At the LDA level, CaSrNI in P-6m2 shows a computed largest energy gap near the Fermi level of 2.040 eV and a computed gap between the highest occupied and lowest unoccupied levels of 2.040 eV.
In the lab, undoped KNb3O8 (Cmcm) shows an optical gap of 3.06 eV (solid-state synthesis, photocatalyst powder). At the DSH level, a S-for-O substitution (SO) (site 4 of 5) in potassium triniobate (KNb3O8) in Cmcm (with 6.25% sulfur) shows a computed largest energy gap near the Fermi level of 4.024 eV and a computed gap between the highest occupied and lowest unoccupied levels of 4.024 eV.
At the HSE06 level, Se substituting for Te (next to 3 Mo) in WMo3S2Te6 in Imm2 (1 in 12) shows a computed largest energy gap near the Fermi level of 0.717 eV and a computed gap between the highest occupied and lowest unoccupied levels of 0.717 eV.
Measurements on undoped Ga2Se3 (β, Cc) find a band gap of 1.98 eV (300 K, electrical). According to CAM-B3LYP, a Cr-for-Ga substitution (CrGa) (site 2 of 2) in monoclinic digallium triselenide (site fraction 1/12) has a computed largest energy gap near the Fermi level of 4.035 eV, a computed gap between the highest occupied and lowest unoccupied levels of 4.035 eV, a total spin moment ms of the cell of 3 μ_B and a largest local magnetic moment (spin contribution) of 3.027 μ_B.